## pyrite-type nickel disulfide (Pa-3)
PET-MAD-S 1.6 (machine-learned potential) results
unit cell volume: 176.2 Å³
number of formula units Z: 4

## body-centered cubic argon
PBEsol+D3(BJ) results
unit cell volume (2 atoms): 76.63 Å³

## Ca3HfTiO7 (I4mm)
PBEsol results
unit cell volume (24 atoms): 308.7 Å³

## YOs4B4 (P42/nmc)
PBE results
unit cell volume (18 atoms): 216.0 Å³